Simulation summary

[r²SCAN] Cu3BaSe3 in Pm-3n, no. 223: ΔE_hull = 16 meV atom⁻¹, energy of cohesion = 3.85 eV per atom, DOS at EF = 0.24 per eV per atom, Sommerfeld parameter γ from the bare DOS at EF = 3.99 mJ/(mol K²), density = 6.03 g/cm3
[r²SCAN] BaZnSe2O8 in R-3, no. 148: S_vib(50 K) = 28 J/(mol K), S_vib(100 K) = 86 J/(mol K), S_vib(200 K) = 190 J/(mol K), S_vib(298 K) = 272 J/(mol K), S_vib(600 K) = 448 J/(mol K), S_vib(1000 K) = 590 J/(mol K)
[PBEsol+DMFT] CoSe2(001) in C2/m, no. 12, t_film = 8.0 Å: Sommerfeld coefficient γ = 3.558 mJ/(mol K²)
[r²SCAN] TaHfBa2O6 in Fm-3m, no. 225: min. optical phonon freq. at Γ (imag. as negative) = 115.0 1/cm, direction-averaged CLTE at 300 K = 6.301 10⁻⁶/K, average Grüneisen parameter at 300 K = 1.439, Cp at 300 K = 208.5 J/(mol K), 298.15 K entropy = 236.5 J/(mol K)
[r²SCAN] Sn4Rh2Ni in C2/m, no. 12: ΔE_hull = 93 meV atom⁻¹, energy of cohesion = 4.37 eV per atom, DOS at EF = 0.38 per eV per atom, Sommerfeld parameter γ from the bare DOS at EF = 6.23 mJ/(mol K²), density = 9.03 g/cm3, formation energy per atom including spin-orbit coupling = -0.286 eV per atom
[r²SCAN+U, quasi-harmonic to first order, at constant pressure, with the electrons' part, if any] MnCo2NiAg4O8 in P2/m, no. 10: r2SCAN+U isobaric heat capacity at 300 K = 310 J/(mol K)
[r²SCAN] Pd9VTi2 in P4/mmm, no. 123: ΔE_hull = 0.0 meV atom⁻¹, energy of cohesion = 4.78 eV per atom, DOS at EF = 0.26 per eV per atom, Sommerfeld parameter γ from the bare DOS at EF = 7.4 mJ/(mol K²), density = 10.37 g/cm3
[r²SCAN] enstatite (MgSiO3): S_vib(50 K) = 1.5 J/(mol K), S_vib(100 K) = 10.0 J/(mol K), S_vib(200 K) = 37.5 J/(mol K), S_vib(298 K) = 65.5 J/(mol K), S_vib(600 K) = 132.0 J/(mol K), S_vib(1000 K) = 190.5 J/(mol K) [measured: standard entropy 67.9 J/(mol K) (enstatite, 298 K)]
[r²SCAN] Cs3P6N11 in P4_132, no. 213: heat capacity Cv at 50 K = 66 J/(mol K), heat capacity Cv at 100 K = 122 J/(mol K), heat capacity Cv at 200 K = 222 J/(mol K), heat capacity Cv at 298 K = 298 J/(mol K), heat capacity Cv at 600 K = 418 J/(mol K), heat capacity Cv at 1000 K = 466 J/(mol K)
[r²SCAN] MgAg4Zn8 in Pmm2: ΔE_hull = 76 meV atom⁻¹, energy of cohesion = 1.92 eV per atom, DOS at EF = 0.27 per eV per atom, Sommerfeld parameter γ from the bare DOS at EF = 8.2 mJ/(mol K²), density = 7.74 g/cm3
[r²SCAN+rVV10] Tl4Br3F2 in C2/m, no. 12: ΔE_hull = 70 meV atom⁻¹, energy of cohesion = 2.99 eV per atom, DOS at EF = 0.42 per eV per atom, Sommerfeld parameter γ from the bare DOS at EF = 8.91 mJ/(mol K²), density = 7.35 g/cm3, formation energy per atom including spin-orbit coupling = -1.181 eV per atom
[r²SCAN] Ga2TiHf in I4_1md, no. 109: ΔE_hull = 42 meV atom⁻¹, energy of cohesion = 4.71 eV per atom, DOS at EF = 0.35 per eV per atom, Sommerfeld parameter γ from the bare DOS at EF = 3.36 mJ/(mol K²), density = 8.67 g/cm3, formation energy per atom including spin-orbit coupling = -0.524 eV per atom
[r²SCAN] BiTi4Sb in I4mm, no. 107: ΔE_hull = 20 meV atom⁻¹, energy of cohesion = 4.31 eV per atom, DOS at EF = 0.52 per eV per atom, Sommerfeld parameter γ from the bare DOS at EF = 7.38 mJ/(mol K²), density = 7.26 g/cm3, formation energy per atom including spin-orbit coupling = -0.362 eV per atom
[r²SCAN+rVV10] TiK8As4 in Fd-3m, no. 227: heat capacity Cv at 50 K = 147 J/(mol K), heat capacity Cv at 100 K = 252 J/(mol K), heat capacity Cv at 200 K = 303 J/(mol K), heat capacity Cv at 298 K = 313 J/(mol K), heat capacity Cv at 600 K = 321 J/(mol K), heat capacity Cv at 1000 K = 324 J/(mol K)
[r²SCAN] Al4AgPtY2 in Amm2, no. 38: ΔE_hull = 28 meV atom⁻¹, energy of cohesion = 4.65 eV per atom, DOS at EF = 0.26 per eV per atom, Sommerfeld parameter γ from the bare DOS at EF = 4.88 mJ/(mol K²), density = 6.38 g/cm3, formation energy per atom including spin-orbit coupling = -0.749 eV per atom
[r²SCAN+rVV10] AlInCu2Te4 in I-42m, no. 121: S_vib(50 K) = 53.6 J/(mol K), S_vib(100 K) = 132.8 J/(mol K), S_vib(200 K) = 246.4 J/(mol K), S_vib(298 K) = 320.0 J/(mol K), S_vib(600 K) = 456.0 J/(mol K), S_vib(1000 K) = 557.6 J/(mol K)